First-principles data

With PBEsol+DMFT, we obtain for rhombohedral NaRuO$_3$ (R$\bar{3}$c, rhombohedral) (remark: not the ground state) an electronic heat capacity coefficient γ of 29.625 mJ/(mol K²).
With PBEsol+DMFT, we obtain for La2HfRuAs2O2 (P-4m2) an electronic heat capacity coefficient γ of 7.160 mJ/(mol K²).
With PBEsol+DMFT, we obtain for orthorhombic Co$_2$Pt (Cmcm, orthorhombic) ([100] axis strained uniaxially by -2.4%) an electronic heat capacity coefficient γ of 50.82 mJ/(mol K²).
Calculations on hexagonal Zr$_3$RhGa$_3$Ge$_2$ (P$\bar{6}$2m, hexagonal) with PBEsol+DMFT yield an electronic heat capacity coefficient γ of 19.431 mJ/(mol K²).
Calculations on orthorhombic TiTaSi$_4$ (F222, orthorhombic) with PBEsol+DMFT yield an electronic heat capacity coefficient γ of 3.426 mJ/(mol K²).
Calculations on rhombohedral V$_6$NO (R$\bar{3}$, rhombohedral) with PBEsol+DMFT yield an electronic heat capacity coefficient γ of 20.216 mJ/(mol K²).
Calculations on Cr2CO (Cmcm) with PBEsol+DMFT yield an electronic heat capacity coefficient γ of 26.856 mJ/(mol K²).
Calculations on tetragonal TiNbO$_4$ (I$\bar{4}$m2, tetragonal) ([001] axis strained uniaxially by +1%) with PBEsol+DMFT yield an electronic heat capacity coefficient γ of 92.10 mJ/(mol K²).
With PBEsol+DMFT, we obtain for orthorhombic YCo$_2$SiAs (Fmm2, orthorhombic) an electronic heat capacity coefficient γ of 18.295 mJ/(mol K²).
Calculations on cubic PdGeTe (F$\bar{4}$3m, cubic) with PBEsol+DMFT yield an electronic heat capacity coefficient γ of 0.792 mJ/(mol K²).
With PBEsol+DMFT, we obtain for C14 TiCr$_2$ (P6$_3$/mmc, hexagonal) (-3% (0001) biaxial strain, out-of-plane dimension fixed) an electronic heat capacity coefficient γ of 5.160 mJ/(mol K²).
With PBEsol+DMFT, we obtain for tetragonal Hf$_3$RhCo$_2$ (P4/mmm, tetragonal) an electronic heat capacity coefficient γ of 21.246 mJ/(mol K²).
With PBEsol+DMFT, we obtain for the (1 1 0) tetragonal ordered Ta$_{0.5}$Nb$_{0.5}$W surface (P4/mmm, tetragonal) (4.5 Å thick) an electronic heat capacity coefficient γ of 6.282 mJ/(mol K²).
Calculations on orthorhombic ScPtCoCu (Pmmm, orthorhombic) with PBEsol+DMFT yield an electronic heat capacity coefficient γ of 24.860 mJ/(mol K²).
With PBEsol+DMFT, we obtain for Ta4W2TiAl (P4/mmm) (1 + 1 superlattice) an electronic heat capacity coefficient γ of 16.864 mJ/(mol K²).
With PBEsol+DMFT, we obtain for tetragonal Ir$_2$CuAl (P4/mmm, tetragonal) an electronic heat capacity coefficient γ of 9.584 mJ/(mol K²).